| crystal | symmetry | system | functional | result |
|---|---|---|---|---|
| calcite-type InBO3 | - | substitutional vanadium on the In site | r2SCAN, against HSE06's band edges | donor ionisation energy (E_C − E_D) 2.56 eV; energy of the defect's acceptor level (E_VBM = 0) 4.27 eV; ionization energy of the deepest defect level, measured from the nearer band edge 2.14 eV |
| triclinic Hf7SnO16 | No. 1 | H_i | r2SCAN, against HSE06's band edges | donor ionisation energy (E_C − E_D) 1.19 eV; energy of the defect's acceptor level (E_VBM = 0) 3.84 eV; ionization energy of the deepest defect level, measured from the nearer band edge 1.19 eV; H⁺ interstitial formation energy at the top of the valence band (chemical potential from H2 gas) -1.76 eV |